| Crystal | Symmetry | Case | Theory | Remark | Result |
|---|---|---|---|---|---|
| Rb$_2$CaF$_4$ | No. 139 | - | r²SCAN | - | average net Bader charge per Rb atom 0.90 e; average net Bader charge per Ca atom 1.65 e; average net Bader charge per F atom -0.86 e |
| Hf$_3$ZrS$_5$Se$_3$ | No. 156 | neutral S antisite on the Se site (site 2 of 3), calculated in a cell of 36 atoms | r2SCAN+D3(BJ) | - | mean outward displacement of first-shell atoms from the defect site -0.032 Å; displacement d$_{max}$ of the most displaced host atom 0.033 Å |
| Ba$_7$EuIr$_2$O$_{12}$ | No. 155 | - | r²SCAN | - | average net Bader charge per Ba atom 1.52 e; average net Bader charge per Eu atom 1.79 e; average net Bader charge per Ir atom 1.46 e; average net Bader charge per O atom -1.28 e |
| YAu$_2$As$_2$ | No. 164 | - | r²SCAN | - | formation energy -0.63 eV per atom |
| CaRh6GeAs3 | P-6m2 | - | r²SCAN | - | elastic constant C$_{11}$ 298 GPa; elastic constant C$_{12}$ 125 GPa; elastic constant C$_{13}$ 145 GPa; elastic constant C$_{33}$ 254 GPa; elastic constant C$_{44}$ 65.1 GPa |
| MgGaRhO4 | Imma | electrons | r2SCAN+SOC | The undoped crystal's own electrons and holes change the coefficient by 10 μV/K or more up to 10¹⁸ per cm³ at 900 K, and the second set's often at heavier doping and lower temperature too. Those values hang on the gap, and on giving electrons and holes the same relaxation time. r2SCAN usually makes a gap too narrow. HSE06 gives these bands a gap of 2.60 eV | thermopower S with 1e+18 carriers/cm³ at 300 K -417 uV/K; thermopower S with 1e+19 carriers/cm³ at 300 K -225 uV/K; thermopower S with 1e+20 carriers/cm³ at 300 K -77 uV/K; thermopower S with 1e+21 carriers/cm³ at 300 K -54 uV/K |
| Sr4LaIn5 | P4/mmm | - | r²SCAN | - | optical dielectric constant (real part, 633 nm) -9.4; ε$_2$ at 633 nm 16 |
| WSeS | No. 187 | temperature: 300 | HSE06+D3 | - | κ$_L$ along the highest-κ$_L$ direction (BTE, HSE06, 300 K) 115.60 W/(m K); directionally averaged lattice thermal conductivity κ$_L$ of the isotopically pure crystal at 300 K from the HSE06 phonon BTE 94.94 W/(m K); 4-phonon scattering normalised by total scattering for heat-transporting modes at 300 K (phonon Boltzmann equation, HSE06 hybrid DFT) 3.0 %; phonon mean free path at 50% cumulative lattice thermal conductivity at 300 K (BTE, HSE06) 275.1 nm; aa component of the lattice thermal conductivity tensor at 300 K (phonon Boltzmann equation, DFT-HSE06) 115.60 W/(m K); lattice thermal conductivity along the b axis at 300 K from the Boltzmann transport equation with HSE06 115.60 W/(m K) |
| Sr$_4$IrO$_6$ | No. 167 | - | rev-vdW-DF2 | - | maximum atom-resolved spin moment 0.575 Bohr magnetons |
| CuHgZnGaTe4 | I-4 | - | r²SCAN | - | V/N 29.5 Å^3/atom |
| La$_2$Rh$_3$Hg | No. 166 | - | r2SCAN+SOC | - | density of electronic states g(E) within roughly 0.4 eV on either side of the Fermi level 0.612 states/eV per atom |
| Na$_3$Sb(0001)/MoSe$_2$(0001) stack | - | - | r2SCAN+rVV10 | - | separation work 0.411 J m-2; shortest nearest-neighbour distance across the interface 2.98 Å; dipole potential step across the interface -1.59 eV |
| Ba$_2$FeTiO$_6$ | No. 156 | - | r2SCAN+U | - | electronic DOS at the Fermi energy 0.17 per eV per atom |
| tetragonal SmPt2Ge2 | P4/nmm | - | r²SCAN | - | interband contribution to ε$_2$ at 0.5 eV 52; interband contribution to ε$_2$ at 0.75 eV 41; interband contribution to ε$_2$ at 1 eV 32; interband contribution to ε$_2$ at 1.25 eV 23; interband contribution to ε$_2$ at 1.5 eV 19; interband contribution to ε$_2$ at 2 eV 12 |
| AgHg$_2$GaTe$_4$ | No. 121 | - | r2SCAN+rVV10 | - | E$_{hull}$ 3 meV per atom; energy of cohesion 2.44 eV per atom; ρ 6.98 g cm⁻³; formation energy per atom including spin-orbit coupling -0.234 eV per atom |
| Zr$_4$N | No. 221 | - | GGA-PBEsol | - | bulk elastic modulus 144 GPa |
| C$_{24}$H$_{32}$CuN$_4$O$_6$ | No. 2 | - | r2SCAN+rVV10 | - | magnetisation μ$_{0M}$ 0.020 T |
| Cr$_3$FeRh$_4$ | No. 139 | - | r²SCAN | - | EFG V$_{zz}$ (Fe) -1.13 ×10²¹ V/m²; quadrupole asymmetry parameter for iron 0.00; EFG V$_{zz}$ (Rh) 2.51 ×10²¹ V/m²; quadrupole asymmetry parameter for rhodium 0.44 |
| Ta3In | P4/mmm | -1.2% biaxial strain in the (100) plane | r²SCAN | - | lowest zone-centre optic mode frequency (negative when imaginary) 110.5 cm-1 |
| CoNi2Al4 | R-3m | - | r²SCAN | - | modulus of rigidity (G) 110 GPa; Young's modulus 267 GPa; Poisson ratio (ν) 0.21; ρ 5.26 g cm⁻³; bulk modulus of elasticity 156 GPa; elastic anisotropy index Aᵁ 0.01 |
| rhombohedral YOF | No. 166 | O antisite on the F site | r2SCAN with HSE06 band edges | - | transition level ε(2+/1+) measured from the VBM 0.67 eV; transition level ε(2+/1+) measured down from the CBM 5.97 eV; transition level ε(1+/1-) measured from the VBM 1.47 eV; transition level ε(1+/1-) measured down from the CBM 5.18 eV |
| SiPCl | No. 160 | - | r2SCAN+rVV10 | - | exfoliation energy (E$_{exf}$) 13.0 meV/Å^2 |
| WNi4 | I4/m | (121) surface, ending in WNi4 over WNi4 | r²SCAN | - | surface formation energy 2.63 J m-2 |
| Ba$_6$Pd$_2$Ag | No. 162 | - | r2SCAN with the coupling to phonons | - | γ (r2SCAN, with SOC correction if any) 14.99 mJ/(mol K²) |
| RbSm2CuS4 | Cmcm | at 300 K | r²SCAN | - | frequency at which the normalised accumulated lattice thermal conductivity reaches 50% 43 cm-1; frequency at which the normalised accumulated lattice thermal conductivity reaches 90% 92 cm-1 |
| Sc$_2$MgPt$_4$Al | No. 123 | - | r²SCAN | - | unscreened plasma frequency 6.14 eV; rms Fermi velocity ⟨v_F²⟩^(1/2) 8.27 ×10⁵ m/s; figure of merit ρ$_{0λ}$ 11.1 ×10⁻¹⁶ Ω m²; minimum plasma energy ħω_p 2.25 eV; largest principal value of ω$_p$ 7.35 eV; ρλ along the most favorable axis 7.89 ×10⁻¹⁶ Ω m² |
| P42/mnm SnO2(110) on I4/mmm CaO2(001) | - | - | r2SCAN+rVV10 | - | separation work 0.74 J m-2; shortest nearest-neighbour distance across the interface 2.35 Å; dipole potential step across the interface 0.58 eV |
| monoclinic fergusonite LuNbO$_4$ | - | - | LDA (VWN) | - | calculated E$_{gap}$ 3.59 eV |
| Ca3Al3N5 | P-1 | (10-1) surface | r2SCAN+rVV10 | - | surface formation energy 1.39 J m-2 |
| Mg3Pb5S7Se | Cm | neutral S vacancy (site 4 of 7), 48-atom cell, from the pure elements | r2SCAN+SOC | doubtful: it includes the strain energy of another functional's geometry | energy of formation 3.27 eV |
| Ba$_2$MnS$_3$ | No. 62 | - | r2SCAN+rVV10 | - | EFG V$_{zz}$ (Mn) 1.44 ×10²¹ V/m²; quadrupole asymmetry parameter for manganese 0.84; Mn quadrupolar coupling constant C$_Q$ (absolute value) 11.5 MHz; highest pure quadrupole resonance frequency of manganese 3.12 MHz |
| CuZrS$_3$ | No. 11 | - | r2SCAN shifted to the HSE06 gap | - | calculated absorption edge offset above E$_g$ 0.27 eV; direct-transition absorption onset at α = 10 × 10⁴ cm⁻¹ 1.29 eV; α at 589 nm (direct transitions only) 16 per μm; η$_{max}$ of an ideal 0.5 μm thick solar cell (direct transitions only) 22.1 % |